According to r²SCAN+rVV10, La6PSe2S3 [C2/m] has a second-order elastic constant C44 of 84.5 GPa, a second-order elastic constant C55 of 35.1 GPa, a second-order elastic constant C66 of 29.1 GPa, a second-order elastic constant C15 of 24.8 GPa, a second-order elastic constant C25 of -13.5 GPa and a second-order elastic constant C35 of -11.6 GPa. According to r²SCAN+rVV10, C10H12ClNO2 [P-1] has a second-order elastic constant C44 of 5.8 GPa, a second-order elastic constant C55 of 4.5 GPa, a second-order elastic constant C66 of 8.8 GPa, a second-order elastic constant C14 of -0.2 GPa, a second-order elastic constant C15 of -0.1 GPa and a second-order elastic constant C16 of -4.8 GPa. According to DFT (r2SCAN), PrCoAl4 [Pmma] has a second-order elastic constant C44 of 87.4 GPa, a second-order elastic constant C55 of 53.3 GPa and a second-order elastic constant C66 of 93.5 GPa. At the DFT (r2SCAN) level, SrGe4O9 [P321] shows a second-order elastic constant C11 of 147 GPa, a second-order elastic constant C12 of 71.6 GPa, a second-order elastic constant C13 of 64.7 GPa, a second-order elastic constant C33 of 208 GPa, a second-order elastic constant C44 of 43.2 GPa and a second-order elastic constant C14 of 5.8 GPa. At the DFT (r2SCAN) level, Zr5C3As2 [R-3m] shows a second-order elastic constant C11 of 301 GPa, a second-order elastic constant C12 of 102 GPa, a second-order elastic constant C13 of 121 GPa, a second-order elastic constant C33 of 335 GPa, a second-order elastic constant C44 of 146 GPa and a second-order elastic constant C14 of 1.8 GPa. According to DFT (r2SCAN), Ag5In4 [P-1] has a second-order elastic constant C44 of 17.6 GPa, a second-order elastic constant C55 of 5.5 GPa, a second-order elastic constant C66 of 19.7 GPa, a second-order elastic constant C14 of 1.7 GPa, a second-order elastic constant C15 of -5.3 GPa and a second-order elastic constant C16 of -3.2 GPa. According to DFT (r2SCAN), Nb7Fe3B8 [P6/mmm] has a second-order elastic constant C11 of 458 GPa, a second-order elastic constant C12 of 127 GPa, a second-order elastic constant C13 of 172 GPa, a second-order elastic constant C33 of 455 GPa and a second-order elastic constant C44 of 234 GPa. At the r²SCAN+U level, CrSiF6 [P-1] shows a second-order elastic constant C11 of 65.3 GPa, a second-order elastic constant C12 of -4.0 GPa, a second-order elastic constant C13 of 26.6 GPa, a second-order elastic constant C22 of 50.8 GPa, a second-order elastic constant C23 of 27.5 GPa and a second-order elastic constant C33 of 90.9 GPa. At the DFT (r2SCAN) level, Fe2RhAl4 [P2/m] shows a second-order elastic constant C11 of 291 GPa, a second-order elastic constant C12 of 43.9 GPa, a second-order elastic constant C13 of 82.1 GPa, a second-order elastic constant C22 of 273 GPa, a second-order elastic constant C23 of 57.5 GPa and a second-order elastic constant C33 of 264 GPa. At the DFT (r2SCAN) level, Ca4ScSn3 [I4/mcm] shows a second-order elastic constant C11 of 81.8 GPa, a second-order elastic constant C12 of 29.1 GPa, a second-order elastic constant C13 of 25.0 GPa, a second-order elastic constant C33 of 53.6 GPa, a second-order elastic constant C44 of 15.0 GPa and a second-order elastic constant C66 of 41.6 GPa. According to DFT (r2SCAN), MnPdCuAu [I-4m2] has a second-order elastic constant C11 of 204 GPa, a second-order elastic constant C12 of 128 GPa, a second-order elastic constant C13 of 127 GPa, a second-order elastic constant C33 of 191 GPa, a second-order elastic constant C44 of 71.9 GPa and a second-order elastic constant C66 of 83.7 GPa. According to DFT (r2SCAN), ordered Ba0.25Sr0.75Ag [Pm] has a second-order elastic constant C44 of 17.1 GPa, a second-order elastic constant C55 of 13.8 GPa, a second-order elastic constant C66 of 18.3 GPa, a second-order elastic constant C15 of 0.4 GPa, a second-order elastic constant C25 of 0.2 GPa and a second-order elastic constant C35 of -0.7 GPa. At the r²SCAN+rVV10 level, NiBSe3 [C2/m] shows a second-order elastic constant C46 of -2.4 GPa. At the DFT (r2SCAN) level, Pt7Ga3 [C2/m] shows a second-order elastic constant C44 of 65.7 GPa, a second-order elastic constant C55 of 53.0 GPa, a second-order elastic constant C66 of 69.2 GPa, a second-order elastic constant C15 of 7.5 GPa, a second-order elastic constant C25 of 9.1 GPa and a second-order elastic constant C35 of -7.4 GPa. According to r²SCAN+rVV10, Zn3BeTe4 [I-42m] has a second-order elastic constant C11 of 79.9 GPa, a second-order elastic constant C12 of 41.7 GPa, a second-order elastic constant C13 of 41.7 GPa, a second-order elastic constant C33 of 79.3 GPa, a second-order elastic constant C44 of 37.7 GPa and a second-order elastic constant C66 of 37.9 GPa. According to r²SCAN+rVV10, C16H15NO [P1] has a second-order elastic constant C45 of -0.1 GPa, a second-order elastic constant C46 of -1.0 GPa and a second-order elastic constant C56 of -0.8 GPa.